{"compound": "ScSiTe3", "space_group": "R-3", "system": "temperature: 600, bands: hse06, carriers: electrons, doping: 19", "method": "r²SCAN's bands fitted to HSE06's (with spin-orbit coupling)", "bandgap of the input band structure (HSE06 with SOC) [eV]": 1.09}
{"compound": "CdZn2O3", "space_group": "Cc", "method": "r²SCAN's bands fitted to HSE06's (with spin-orbit coupling)", "bandgap of the input band structure (HSE06 with SOC) [eV]": 1.72}
{"compound": "In5P3S3", "space_group": "Pmm2", "method": "r²SCAN's bands fitted to HSE06's (with spin-orbit coupling)", "bandgap of the input band structure (HSE06 with SOC) [eV]": 1.70}
{"compound": "ordered AgIn0.5Ga0.5TeSe", "space_group": "Pc", "method": "r²SCAN's bands fitted to HSE06's (with spin-orbit coupling)", "bandgap of the input band structure (HSE06 with SOC) [eV]": 1.12}
{"compound": "ordered AlAs0.5P0.5", "space_group": "R3m", "method": "r²SCAN's bands fitted to HSE06's (with spin-orbit coupling)", "bandgap of the input band structure (HSE06 with SOC) [eV]": 1.96}
{"compound": "gamma′-gallium(II) selenide", "system": "temperature: 900, bands: hse06, carriers: holes, doping: 19", "method": "r²SCAN's bands fitted to HSE06's (with spin-orbit coupling)", "bandgap of the input band structure (HSE06 with SOC) [eV]": 2.11}
{"compound": "SrV2O6", "space_group": "Pnma", "method": "r²SCAN's bands fitted to HSE06's (with spin-orbit coupling)", "bandgap of the input band structure (HSE06 with SOC) [eV]": 4.32}
{"compound": "Y3CuGeSe7", "space_group": "P63", "method": "r²SCAN's bands fitted to HSE06's (with spin-orbit coupling)", "bandgap of the input band structure (HSE06 with SOC) [eV]": 1.96}
{"compound": "magnesium zirconium trioxide (MgZrO3)", "space_group": "R-3", "system": "temperature: 900, bands: hse06, carriers: holes, doping: 19", "method": "r²SCAN's bands fitted to HSE06's (with spin-orbit coupling)", "bandgap of the input band structure (HSE06 with SOC) [eV]": 6.22}